Sr3Au4Bi4 (Immm, No. 71) / r2SCAN+rVV10 / Bader partial charge averaged over Sr sites: 1.47 e / Bader partial charge averaged over Au sites: -0.89 e / Bader partial charge averaged over Bi sites: -0.22 e